According to r2SCAN, the 99Ru nuclear gamma resonance (NGR) spectrum of intermetallic Ru2Ir3 (P2_1/m) has a mean isomer shift δ with respect to metallic ruthenium of -0.12 mm/s.

According to r2SCAN, the 99Ru nuclear gamma resonance (NGR) spectrum of intermetallic LaSc5Ru6 (Immm) has a mean isomer shift δ with respect to metallic ruthenium of -0.18 mm/s.

According to r2SCAN, the 99Ru nuclear gamma resonance (NGR) spectrum of intermetallic Ru6Ga5Al (Cmmm) has a mean isomer shift δ with respect to metallic ruthenium of -0.55 mm/s.

According to r2SCAN, the 99Ru Mössbauer spectrum of Cr9Ru4 (R-3m) has a mean isomer shift δ with respect to metallic ruthenium of 0.05 mm/s.

According to r2SCAN, the 99Ru nuclear gamma resonance (NGR) spectrum of intermetallic Ru2Ir (Pnma) has a mean isomer shift δ with respect to metallic ruthenium of -0.07 mm/s.